Simulation summary

Crystal & Space group & Case & Functional & Cubic forces at classical thermal displacements percent of harmonic & Four phonon percent of heat carrying phonons scattering & Tunnelling percent of conductivity \\
\hline
Ca$_2$(BO$_3$)Cl & P2$_1$/c & temperature: 600 K & DFT (r2SCAN) & 20 & 15 & 26 \\
Rb$_2$Nb$_6$VCl$_{18}$ & R$\bar{3}$ & temperature: 300 K & r²SCAN+U & 16 & 13 & 13 \\
ZnWO$_4$ & C2/c & temperature: 600 K & r²SCAN+rVV10 & 20 & 17 & 15 \\
Sc$_2$Se$_3$ & Fddd & temperature: 300 K & DFT (r2SCAN) & 18 & 4 & 6 \\